Formula; Space group; System; Theory; Remark; Result; experiment
ScInAlN3; P3m1, no. 156; -; r2SCAN; -; "lattice constant a 3.394 Å; lattice constant c 16.20 Å; density 4.701 g/cm³; mean distance to the nearest neighbour 2.012 Å; shortest distance from In to its first shell of neighbours 2.110 Å; longest distance from In to its first shell of neighbours 2.215 Å"; -
Ni2ZnGa; Fm-3m, no. 225; -; r2SCAN; -; "reflectance (450 nm) 31 %; reflectance (550 nm) 49 %; reflectance (633 nm) 54 %; reflectance (650 nm) 56 %"; -
La3WO6(BO3); P6_3, no. 173; n-type conduction; HSE06+SOC; -; "Seebeck coefficient at 300 K (doping 1e+18 per cm³) -668 μV/K; Seebeck coefficient at 300 K (doping 1e+19 per cm³) -469 μV/K; Seebeck coefficient at 300 K (doping 1e+20 per cm³) -272 μV/K; Seebeck coefficient at 300 K (doping 1e+21 per cm³) -87 μV/K"; -
BiClTe/WSeTe vdW heterojunction; -; -; r2SCAN+rVV10; -; "binding energy 14.08 meV/Å²; spacing 3.843 Å; interface dipole 0.062 eV"; -
alpha-aluminum(III) oxide; -; -; Boltzmann equation in r2SCAN; -; "share of the lattice thermal conductivity that is tunnelling between modes at 300 K by the Boltzmann equation in r2SCAN 1.71 %; ratio of the best direction's lattice thermal conductivity to the worst's at 300 K by the Boltzmann equation in r2SCAN 1.10; lattice thermal conductivity in its worst direction at 300 K by the Boltzmann equation in r2SCAN 34.67 W/(m K); mean width of the phonons, as a share of their frequency, in r2SCAN at 300 K 0.7 %; mean lattice thermal conductivity at 300 K by the Boltzmann equation in r2SCAN 35.85 W/(m K)"; thermal conductivity = 36 W/(m K) (α, 300 K)
Y2MnAuC; P4/mmm, no. 123; -; r2SCAN; -; "mean Bader basin volume (Y) 15.1 Å³; mean Bader basin volume (Mn) 16.1 Å³; mean Bader basin volume (Au) 33.8 Å³; mean Bader basin volume (C) 15.4 Å³"; -
Hf8Pd3In; P4/mmm; -; r2SCAN; -; "elastic constant (C11) 216 GPa; elastic constant (C12) 78.9 GPa; elastic constant (C13) 117 GPa; elastic constant (C33) 140 GPa; elastic constant (C44) 76.6 GPa; elastic constant (C66) 59.2 GPa"; -
CoPd5Si3; Amm2, no. 38; -; r2SCAN; the magnetic order is undecided; "largest atomic moment 1.62 μB; magnetisation 0.00 T; size of the spin polarisation at Fermi level 0.00 %; lead of parallel spins over the best other order -3.5 meV per magnetic atom"; -
P-4m2 AlInP2(112) [zincblende (110)] on I-42d CdSnP2(110), fit 3; -; -; r2SCAN+rVV10; not checked against measurements; "valence offset (film less substrate) -0.35 eV; conduction offset (film less substrate) 0.62 eV"; -
Na2CaPuBr8; P2/m, no. 10; -; r2SCAN+U; -; "quadrupole coupling size (Ca) 3.63 MHz; highest NQR line (Ca) 0.766 MHz"; -
cobalt cyanamide; P6_3/mmc, no. 194; -; PBEsol; -; "density of states within about 0.2 eV of the Fermi level 0.360 states/eV per atom; shear modulus (Hill average) 72.76 GPa; Young's modulus (Hill average) 193.7 GPa; elastic constant C11 232.4 GPa; elastic constant C12 99.41 GPa; elastic constant C13 173.1 GPa"; -
KLiHfF6; P-31c; -; r2SCAN; -; "nearest neighbours (Hf–F) 2.00 Å; nearest neighbours (Li–F) 2.04 Å; nearest neighbours (K–F) 2.67 Å"; -
Cu8Ag; Immm; -; r2SCAN; -; "field gradient Vzz (Ag) 2.55 ×10²¹ V/m²; field gradient's asymmetry (Ag) 0.22"; -
P6_3/mmc Ta4AlC3(0001) deposited on Pn-3m Cu2O(111); -; -; r2SCAN+rVV10 with HSE06 band edges; this method failed a lab check: a barrier's change between two metals on one substrate; "electron barrier 0.642 eV; hole barrier 1.31 eV"; -
Sc3ZnC2; P6_3/mmc, no. 194; -; r2SCAN; -; "mean Bader charge (Sc) 1.67 e; mean Bader charge (Zn) -0.72 e; mean Bader charge (C) -2.14 e"; -
orthorhombic copper metagermanate; Pmma, no. 51; -; BEEF-vdW; not the ground state; largest spin moment on one atom 0.631 μB; -
Pb4CGe3; P-4m2; -1.5% biaxial strain in the (001) plane; r2SCAN; -; lowest optical phonon at the zone centre (negative if imaginary) 26.62 cm⁻¹; -
As36Ge32Se32 glass; -; -; r2SCAN with HSE06's shift; a learned potential made the glass; refractive index at 1550 nm 3.563; -
Ba2CrWO6; I4/mmm, no. 139; temperature: 600 K; r2SCAN+U; -; "lattice thermal conductivity 2.4 W/(m K); isotopically pure lattice thermal conductivity 2.4 W/(m K); lattice thermal conductivity in 100 nm grains 2.1 W/(m K); lattice thermal diffusivity 0.85 mm²/s; isochoric heat capacity 2.83 MJ/(m³ K); heat capacity weighted anharmonic linewidth percent of frequency 5.0"; -
PaVO5; C2/c, no. 15; -; r2SCAN; -; "electron mass (at 5° from the normal to the bc plane) 2.2 m_e; electron mass (at 5° from c) 9.1 m_e; electron mass (along b) 13 m_e"; -
SrLa2O4; Pnma, no. 62; -; G0W0 from r2SCAN; -; calculated band gap by G0W0 5.27 eV; -
SrZnSnF6; P312, no. 149; -; r2SCAN shifted to the HSE06 gap; -; "refractive index at long wavelengths 1.63; electronic permittivity 2.66; refractive index at 589 nm 1.66; birefringence at long wavelengths 0.016; birefringence at 589 nm 0.015; Abbe number 29"; -
HfTi2VN4; Cm, no. 8; in the HfZr2VN4 lattice; r2SCAN; -; magnetic moment 0.00 μB/atom; -
In3Al2BiSb4; R3m, no. 160; -; r2SCAN+rVV10; -; formation energy -0.16 eV/atom; -
C7H7MgNO6; C2/c, no. 15; n-type conduction; HSE06+SOC; -; "Seebeck coefficient at 900 K (doping 1e+18 per cm³) -788 μV/K; Seebeck coefficient at 900 K (doping 1e+19 per cm³) -589 μV/K; Seebeck coefficient at 900 K (doping 1e+20 per cm³) -391 μV/K; Seebeck coefficient at 900 K (doping 1e+21 per cm³) -193 μV/K"; -
K3Ce2NpN6; C2/m, no. 12; -; r2SCAN; -; "hole mass (along a) 1.5 m_e; hole mass (along b) 1.6 m_e; hole mass (normal to the ab plane) 20 m_e"; -
KBi2CuS4; Cmc21; K on Bi's site, site 4a at 0 0.38 0.83; r2SCAN with HSE06 band edges; further charges may be stable; "unpaired electrons (charge -1) 1; unpaired electrons (charge -2) 0.00"; -
Pd2Ag3Au2; C2/m, no. 12; -; r2SCAN; -; "permittivity at 633 nm (ε1) -7.4; permittivity at 633 nm (ε2) 14"; -
Rb3V5O14; P31m; -; r2SCAN; -; calculated band gap 2.42 eV; -
CsAlTe3; P2_1/c, no. 14; -; r2SCAN+rVV10; -; "elastic constant (C11) 20.0 GPa; elastic constant (C12) 9.2 GPa; elastic constant (C13) 8.9 GPa; elastic constant (C22) 23.0 GPa; elastic constant (C23) 10.7 GPa; elastic constant (C33) 19.6 GPa"; -
Mg on a GaSb(110) substrate; -; -; r2SCAN with HSE06 band edges; "this method failed a lab check: a barrier's change between two contacts on one III–V crystal; this method failed a lab check: a barrier's change between two nitrides or other such compounds on Si or Ge"; "electron barrier 0.34 eV; hole barrier 0.20 eV"; "Mg on GaSb: Schottky barrier for electrons = 0.3 eV (300 K, n-type; average where reported values spread)"
Tl2Ni3PtS6; P-3m1; -; r2SCAN; -; "energy above hull 7 meV/atom; cohesive energy 3.96 eV/atom; density 6.58 g/cm³; formation energy with spin-orbit coupling -0.477 eV/atom"; -